Computed values

Q: What does DFT (r2SCAN) give for hexagonal H6MnRbZn in P-6m2?
A: The average partial charge on rubidium by Bader partitioning is 0.83 e, the average partial charge on manganese by Bader partitioning is 0.91 e, the average partial charge on zinc by Bader partitioning is 0.77 e and the average partial charge on hydrogen by Bader partitioning is -0.42 e.

Q: What does DFT (r2SCAN) give for rhombohedral AlPPt6Sr2 in R-3m?
A: The lightness (L*) is 77, the CIELAB a* is -1, the b* is 2 and the metric chroma C*_ab is 3.

Q: What does DFT (r2SCAN) give for SrMg11Ni in C2/m?
A: The formation energy from the elements is 0.0 eV per atom.

Q: What does DFT (r2SCAN) give for tetragonal Al4Mg5Pd4 in I4/m?
A: The Re ε_r at 633 nm wavelength is -13 and the ε″(633 nm) is 17.

Q: What does DFT (r2SCAN) give for monoclinic Au2La4Pt5 in P2/m?
A: The 5d-projected electron count per La site in the occupied bands is 2.1, the occupied La 5d band centre relative to E_F is -3.17 eV, the 4f-projected electron count per La site in the occupied bands is 0.2, the occupied La 4f band centre relative to E_F is -2.69 eV, the 5d-projected electron count per Pt site in the occupied bands is 9.0 and the occupied Pt 5d band centre relative to E_F is -3.23 eV.

Task: estimate the r2SCAN+U shifted to the HSE06 gap result for trigonal Br6CePbTl in P-31c.
Answer: energy at which direct absorption first reaches 1 per micrometre 5.49 eV, calculated excess of the optical onset over the energy gap 1.11 eV, energy at which direct absorption first reaches 10 per micrometre 6.52 eV, absorption coefficient at 589 nm from direct transitions 0.00 per μm and ideal solar cell efficiency η (thickness L = 0.5 μm, direct absorption) 0.0 %

Task: estimate the hybrid DFT (HSE06) result for Lu3O in P6322 (remark: without LO-TO splitting).
Answer: highest Γ-point phonon frequency 291 cm-1

Q: What does DFT (r2SCAN) give for hexagonal zirconium nitride in P6_3/mmc?
A: The density ρ is 7.24 g/cm³, the ΔE vs. competing phases is 24 meV/atom, the cohesive energy is 7.17 eV per atom and the DOS at the Fermi level is 0.34 per eV per atom.
Experiment gives ZrN (Fm-3m) a cohesive energy of 335 kcal/mol. Experiment gives ZrN (rocksalt, Fm-3m) a density of 7.3 g/cm³ (X-ray density).

Q: What does r2SCAN with spin–orbit coupling give for conduction electrons in α-PbO2-type magnesium fluoride?
A: The Seebeck coefficient at room temperature and a carrier concentration of 1e+18 cm⁻³ is -413 μV/K, the Seebeck coefficient at room temperature and a carrier concentration of 1e+19 cm⁻³ is -221 μV/K and the Seebeck coefficient at room temperature and a carrier concentration of 1e+20 cm⁻³ is -72 μV/K.

Task: estimate the r2SCAN with HSE06 band edges result for S on F's site in Li2HfF6 in P-31m (remark: further charges may be stable).
Answer: zero-phonon line (ZPL) for hole capture at q = -1 5.21 eV, relaxation energy for hole capture in charge state -1 1.59 eV, mean phonon energy of the q → q + 1 hole-capture transition with q = -1 51 meV, lower limit on the Huang–Rhys factor for hole capture by a center of charge -1 30.9, classical nonradiative hole-trapping barrier (defect charge -1 before capture) 2.07 eV and PL peak position for radiative hole capture by the -1 charge state 3.63 eV

Q: What does hybrid DFT (HSE06) give for fluorine at the sulfur position (F_S) in orthorhombic Cd2HgSSe2 in Cmc2_1?
A: The (+/0) defect level above the top of the valence band is 1.20 eV and the (+/0) defect level below the bottom of the conduction band is 0.00 eV.

Q: What does DFT (r2SCAN) give for tetragonal Ni5SSn in P4/mmm?
A: The main component V_zz of the EFG tensor at Sn is -1.14 ×10²¹ V/m², the EFG asymmetry parameter η at the Sn site is 0.00, the main component V_zz of the EFG tensor at S is 2.99 ×10²¹ V/m², the EFG asymmetry parameter η at the S site is 0.00, the S quadrupolar coupling magnitude is 5.01 MHz and the highest-frequency S NQR line is 2.51 MHz.

Task: estimate the r2SCAN+rVV10 shifted to the HSE06 gap result for triclinic C16H11ClO2 in P-1.
Answer: RI (long-wavelength limit) 1.86, high-frequency relative permittivity 3.46, n at 589 nm 1.93, long-wavelength birefringence 0.314, double refraction for 589 nm light 0.374 and Abbe number V_d 15

Q: What does r2SCAN with HSE06 band edges give for cobalt at the scandium position (Co_Sc) in thortveitite-type scandium disilicate?
A: The (0/−) defect level above the top of the valence band is 2.63 eV, the (0/−) defect level below the bottom of the conduction band is 3.76 eV and the (−/2−) defect level above the top of the valence band is 5.95 eV.

Task: estimate the HSE06 with spin–orbit coupling result for conduction electrons in tetragonal Ba3S5Ti in I4/mcm.
Answer: Seebeck coefficient at room temperature and a carrier concentration of 1e+18 cm⁻³ -580 μV/K, Seebeck coefficient at room temperature and a carrier concentration of 1e+19 cm⁻³ -383 μV/K, Seebeck coefficient at room temperature and a carrier concentration of 1e+20 cm⁻³ -204 μV/K and Seebeck coefficient at room temperature and a carrier concentration of 1e+21 cm⁻³ -71 μV/K

Task: estimate the r2SCAN+rVV10 result for monoclinic Cl4Y in C2/m.
Answer: cell volume per atom 34 Å³/atom

Q: What does PET-OMAD-S (machine-learned potential) give for MgZn3Se3Te in Amm2 (-3% biaxial strain in the (001) plane)?
A: The total energy per atom referenced to zero strain is 8.958 meV/atom and the ⟨σ_∥⟩ (tension positive) is -1.994 GPa.

Task: estimate the DFT (r2SCAN) result for orthorhombic AuPZr3 in Cmcm.
Answer: unscreened free-carrier plasma energy ħω_p 2.99 eV, minimum unscreened ħω_p over polarizations 2.30 eV, first (lowest) plasmon energy 16.39 eV, −ε_1/ε_2 at 633 nm 0.33, solar absorptance at zero transmittance 44 % and light transmittance τ_v of a 10 nm layer 31 %

Task: estimate the DFT (r2SCAN) result for tetragonal AgIn2Y3 in P4/mmm.
Answer: interband ε_2 at 0.5 eV 27, interband ε_2 at 0.75 eV 25, interband ε_2 at 1 eV 27, interband ε_2 at 1.25 eV 29, interband ε_2 at 1.5 eV 26 and interband ε_2 at 2 eV 23

Task: estimate the DFT (r2SCAN) result for Ca8Pd2Bi in C2/m.
Answer: Re ε_r at 633 nm wavelength -5.6 and ε″(633 nm) 8.8

Task: estimate the r2SCAN with spin–orbit coupling result for conduction electrons in monoclinic ordered Cs0.4Li0.6I in C2/m.
Answer: (S²σ/τ)_max at room temperature 6.3 ×10¹⁰ W/(m K² s), (S²σ/τ)_max at T = 600 K 15 ×10¹⁰ W/(m K² s) and (S²σ/τ)_max at T = 900 K 22 ×10¹⁰ W/(m K² s)

Q: What does DFT (r2SCAN) give for monoclinic Au5Ba5Sr in C2/m?
A: The C11 is 43.7 GPa, the C12 is 11.1 GPa, the C13 is 20.3 GPa, the C22 is 59.2 GPa, the C23 is 10.7 GPa and the C33 is 43.2 GPa.

Q: What does r2SCAN+rVV10 give for trigonal InMg2Sb2 in P-3m1?
A: The main component V_zz of the EFG tensor at Mg is 0.29 ×10²¹ V/m², the EFG asymmetry parameter η at the Mg site is 0.00, the Mg quadrupolar coupling magnitude is 1.40 MHz, the highest-frequency Mg NQR line is 0.420 MHz, the main component V_zz of the EFG tensor at In is 1.30 ×10²¹ V/m² and the EFG asymmetry parameter η at the In site is 0.00.

Task: estimate the DFT (r2SCAN) result for tetragonal Ag2F2SSr2Te in P4mm.
Answer: m_e* 0.35 mₑ

Task: estimate the r2SCAN+rVV10 with HSE06 band edges result for monolayer MoSSe (S side down) on graphite (remark: this method failed a lab check: a barrier's change between two contacts, against spectra).
Answer: barrier height Φ_Bn 0.198 eV and barrier height Φ_Bp 1.749 eV

Q: What does DFT (r2SCAN) give for Pd5Si3 in C2/c (remark: metallic, and in good metals electrons carry most of the heat)?
A: The B/G is 3.71, the longitudinal sound velocity is 5.14 km/s, the shear-wave speed c_s is 2.29 km/s, the mean sound velocity v_m is 2.58 km/s, the Debye temperature is 316 K and the minimum phonon thermal conductivity is 0.91 W/(m K).

Task: estimate the r2SCAN+rVV10 result for CuAl(001) [C2/m] on a CsO(011) [Immm] substrate (remark: this method failed a lab check: work of separation).
Answer: work of interfacial separation 0.45 J/m²

Q: What does r2SCAN+U give for orthorhombic CsF6TiV in Imma?
A: The m_h* along a is 2.3 mₑ, the hole mass parallel to the c-axis is 15 mₑ and the m*_h,b is 28 mₑ.

Task: estimate the DFT (r2SCAN) result for monoclinic sodium stannate in C2/c (evaluated at temperature T = 600 K).
Answer: lattice component of thermal conductivity (κ_l) 2.8 W/(m K), isotopically pure lattice thermal conductivity 2.8 W/(m K), lattice thermal conductivity of a polycrystal with 100 nm grains 2.4 W/(m K), phonon thermal diffusivity D_ph 0.86 mm²/s, volumetric heat capacity at constant volume 3.26 MJ/(m³ K) and anharmonic phonon linewidth as a percentage of phonon frequency (weighted by heat capacity) 4.3

Task: estimate the r2SCAN+rVV10 with HSE06 band edges result for a missing sulfur atom (v_S) in monoclinic Ga2S2Te in Cc (4a site at x = 0.19, y = 0.09, z = 0.61, growth conditions giving the lowest defect formation energy).
Answer: energy of defect formation with the Fermi level at the gap centre 0.94 eV

Q: What does CHGNet 0.3.0 (machine-learned potential) give for ZrNiAl-type LaPdSn?
A: The frequency of the lowest Γ-point optical mode (negative values denote imaginary frequencies) is 20.50 cm-1.

Q: What does r2SCAN+rVV10 give for the 121Sb Mössbauer parameters of monoclinic AsBiSb in Cm?
A: The average Mössbauer isomer shift (IS) referenced to InSb is -2.52 mm/s.